We ran r²SCAN on BaY(PO4)2 in C2/m (remark: without LO-TO splitting) and found that its highest phonon wavenumber at q = 0 (without LO–TO splitting) is 1082 cm⁻¹.

We ran PBEsol on TiAg in Pmma ((010) biaxial strain, ε = +1.2%) (remark: without LO-TO splitting) and found that its highest phonon wavenumber at q = 0 (without LO–TO splitting) is 221 cm⁻¹.

We ran rVV10 on BSF in Amm2 (remark: without LO-TO splitting) and found that its highest phonon wavenumber at q = 0 (without LO–TO splitting) is 1289 cm⁻¹.

We ran PBEsol on LiNbOsPb in F-43m (remark: without LO-TO splitting) and found that its highest phonon wavenumber at q = 0 (without LO–TO splitting) is 384 cm⁻¹.

When hafnium titanate (HfTiO₄) in I4₁/amd is calculated with PBEsol (remark: without LO-TO splitting), the highest phonon wavenumber at q = 0 (without LO–TO splitting) is 915 cm⁻¹.

We ran r²SCAN on CaGaF₅ in C2/c (remark: without LO-TO splitting) and found that its highest phonon wavenumber at q = 0 (without LO–TO splitting) is 620 cm⁻¹.

We ran PET-MAD-S 1.6 (machine-learned potential) on SrNaN in Cmcm (remark: without LO-TO splitting) and found that its highest phonon wavenumber at q = 0 (without LO–TO splitting) is 337 cm⁻¹.

When FeVO₄·H₂O in P1̄ is calculated with r2SCAN+U (remark: without LO-TO splitting), the highest phonon wavenumber at q = 0 (without LO–TO splitting) is 3563 cm⁻¹.

When TiPt3Li2 in Cmmm is calculated with PBEsol (remark: without LO-TO splitting), the highest phonon wavenumber at q = 0 (without LO–TO splitting) is 470 cm⁻¹.

We ran r²SCAN on In₃Al₂As₅ in R3m (+4.5% uniaxial deformation along [0001]) (remark: without LO-TO splitting) and found that its highest phonon wavenumber at q = 0 (without LO–TO splitting) is 345 cm⁻¹.

We ran PET-OMat-S (machine-learned potential) on Y₂Co₂Cu in Immm (remark: without LO-TO splitting) and found that its highest phonon wavenumber at q = 0 (without LO–TO splitting) is 209 cm⁻¹.

When PtN₂O₂ in R3̄m (at p = 1 GPa) is calculated with LDA (remark: without LO-TO splitting), the highest phonon wavenumber at q = 0 (without LO–TO splitting) is 2384 cm⁻¹.

We ran r²SCAN on CaY₂ZrO₆ in R3 (remark: without LO-TO splitting) and found that its highest phonon wavenumber at q = 0 (without LO–TO splitting) is 631 cm⁻¹.

When Ti₃SnO₈ in P4̄3m (lattice parameters set to Zr₃SnO₈ values) is calculated with HSE06 (remark: without LO-TO splitting), the highest phonon wavenumber at q = 0 (without LO–TO splitting) is 690 cm⁻¹.

When Cs₂PdH₆ in Fm3̄m (at p = 3 GPa) is calculated with PBEsol+D3(BJ) (remark: without LO-TO splitting), the highest phonon wavenumber at q = 0 (without LO–TO splitting) is 1985 cm⁻¹.

We ran PBEsol on SrAuAs in P63/mmc (remark: without LO-TO splitting) and found that its highest phonon wavenumber at q = 0 (without LO–TO splitting) is 169 cm⁻¹.

When Hf3ZrS8 in P-3m1 is calculated with PET-OMat-S+D3(BJ) (machine-learned potential) (remark: without LO-TO splitting), the highest phonon wavenumber at q = 0 (without LO–TO splitting) is 333 cm⁻¹.

When AuSb₂H₄F₁₆ in P1̄ is calculated with r2SCAN+rVV10 (remark: without LO-TO splitting), the highest phonon wavenumber at q = 0 (without LO–TO splitting) is 3263 cm⁻¹.

When InGa₃P₃Sb in R3m ((0001) biaxial strain, ε = +1%) is calculated with r²SCAN (remark: without LO-TO splitting), the highest phonon wavenumber at q = 0 (without LO–TO splitting) is 362 cm⁻¹.

When Co2TaSi2 in I4/mmm is calculated with PET-OMat-S (machine-learned potential) (remark: without LO-TO splitting), the highest phonon wavenumber at q = 0 (without LO–TO splitting) is 542 cm⁻¹.

We ran PBEsol on Ti₆PdSn₂ in P6̄2m (remark: without LO-TO splitting) and found that its highest phonon wavenumber at q = 0 (without LO–TO splitting) is 271 cm⁻¹.

When Ag2CdGeS4 in I-42m is calculated with HSE06 (remark: without LO-TO splitting), the highest phonon wavenumber at q = 0 (without LO–TO splitting) is 381 cm⁻¹.

We ran PBEsol+D3(BJ) on GaAl2P2As in I-4m2 (remark: without LO-TO splitting) and found that its highest phonon wavenumber at q = 0 (without LO–TO splitting) is 449 cm⁻¹.

We ran HSE06 on chalcopyrite cadmium silicon diphosphide (remark: without LO-TO splitting) and found that its highest phonon wavenumber at q = 0 (without LO–TO splitting) is 489 cm⁻¹.

When Ag2CuAsTe4 in I-4 (+2% biaxial strain in the (110) plane) is calculated with PET-OMAD-S (machine-learned potential) (remark: without LO-TO splitting), the highest phonon wavenumber at q = 0 (without LO–TO splitting) is 189 cm⁻¹.

We ran LDA on MnFe₃Co₃Pt in P4mm (remark: not the ground state; doubtful; without LO-TO splitting) and found that its highest phonon wavenumber at q = 0 (without LO–TO splitting) is 282 cm⁻¹.

We ran MACE-MPA-0 (machine-learned potential) on Hf2CoN2 in I4/mmm (remark: without LO-TO splitting) and found that its highest phonon wavenumber at q = 0 (without LO–TO splitting) is 458 cm⁻¹.

We ran vdW-DF on Ag3H2F in I4/mmm (remark: without LO-TO splitting) and found that its highest phonon wavenumber at q = 0 (without LO–TO splitting) is 1503 cm⁻¹.

When In₅Sb₃Se₃ in Pmm2 is calculated with PET-OMat-S (machine-learned potential) (remark: without LO-TO splitting), the highest phonon wavenumber at q = 0 (without LO–TO splitting) is 220 cm⁻¹.

We ran r2SCAN+U on MnSnO4 in Cmmm (remark: without LO-TO splitting) and found that its highest phonon wavenumber at q = 0 (without LO–TO splitting) is 781 cm⁻¹.

When K₅CuAs₂ in P6₃/mmc is calculated with r2SCAN+rVV10 (remark: has imaginary modes; without LO-TO splitting), the highest phonon wavenumber at q = 0 (without LO–TO splitting) is 287 cm⁻¹.

We ran r²SCAN on β-platinic oxide (remark: without LO-TO splitting) and found that its highest phonon wavenumber at q = 0 (without LO–TO splitting) is 712 cm⁻¹. As measured, PtO2 (α, P-3m1) has a highest zone-centre phonon of 560 cm⁻¹ (Eg, highest of Raman-active modes only, Raman scattering).